{"formula": "Pnma YCuS2(001) on Fd-3m Si(111)", "xc": "r2SCAN+rVV10 with HSE06 band edges", "valence offset (film less substrate) [eV]": -0.813, "conduction offset (film less substrate) [eV]": 0.722}
{"formula": "MgSiAs2(101)/CdGeAs2(101) interface, coincidence cell 2", "xc": "r2SCAN+rVV10", "remark": "not checked against measurements", "valence offset (film less substrate) [eV]": -0.61, "conduction offset (film less substrate) [eV]": 0.72}
{"formula": "Ga2AsP(112) [zincblende (110)]/SiC(110) [F-43m] interface", "xc": "r2SCAN+rVV10 with HSE06 band edges", "valence offset (film less substrate) [eV]": 0.993, "conduction offset (film less substrate) [eV]": 0.529}
{"formula": "TlBr(110)/Gd2O3(110) interface", "xc": "r2SCAN+rVV10 with HSE06 band edges", "remark": "4f levels left out", "valence offset (film less substrate) [eV]": 1.41, "conduction offset (film less substrate) [eV]": -2.13}
{"formula": "Cu2HgSiTe4(001)/CdZnTe2(001) [zincblende (100)] interface", "xc": "r2SCAN+rVV10 with HSE06 band edges", "valence offset (film less substrate) [eV]": -0.16, "conduction offset (film less substrate) [eV]": -0.99}
{"formula": "cubic CsPbBr3(100)/Si(100) interface", "xc": "r2SCAN+rVV10 with HSE06 band edges", "valence offset (film less substrate) [eV]": -0.264, "conduction offset (film less substrate) [eV]": -0.357}
{"formula": "WS2(0001)/cubic GeTe(111) interface", "xc": "r2SCAN+rVV10 with HSE06 band edges", "valence offset (film less substrate) [eV]": -1.04, "conduction offset (film less substrate) [eV]": 0.18}
{"formula": "PbTe(100)/HgCdTe2(001) [zincblende (100)] interface", "xc": "r2SCAN+rVV10 with HSE06 band edges", "valence offset (film less substrate) [eV]": 0.413, "conduction offset (film less substrate) [eV]": 0.366}
{"formula": "Fm-3m SrF2(110) on I41/amd CaCrO4(101), fit 3", "xc": "r2SCAN+rVV10 with HSE06 band edges", "valence offset (film less substrate) [eV]": -2.06, "conduction offset (film less substrate) [eV]": 3.46}
{"formula": "Fm-3m CaF2(111) on Fm-3m LiF(100)", "xc": "r2SCAN+rVV10 with HSE06 band edges", "valence offset (film less substrate) [eV]": -0.15, "conduction offset (film less substrate) [eV]": -2.50}
{"formula": "LaInO3(001)/Ba3Nb2O8(01-12) interface", "xc": "r2SCAN+rVV10 with HSE06 band edges", "valence offset (film less substrate) [eV]": 0.976, "conduction offset (film less substrate) [eV]": -0.865}
{"formula": "Fd-3m Ge(100) on P42/mnm GeO2(100)", "xc": "r2SCAN+rVV10 with HSE06 band edges", "valence offset (film less substrate) [eV]": 3.32, "conduction offset (film less substrate) [eV]": 0.24, "expt.": "the interface of Ge with GeO2: valence band offset = 3.8 eV (Ge's edge is the higher), conduction band offset = 0.6 eV (GeO2's edge is the higher)"}